## Mo0.5W0.5Se2 on SnS2
HSE06 with r²SCAN's spin-orbit shift results
computed bandgap of the bottom layer: 2.46 eV
computed bandgap of the top layer: 1.76 eV

## monolayer HfNI stacked on monolayer SnS
HSE06 with r²SCAN's spin-orbit shift results
computed bandgap of the bottom layer: 2.126 eV
computed bandgap of the top layer: 1.367 eV

## monolayer InSe stacked on monolayer GaS
HSE06 with r²SCAN's spin-orbit shift results
computed bandgap of the bottom layer: 3.30 eV
computed bandgap of the top layer: 2.39 eV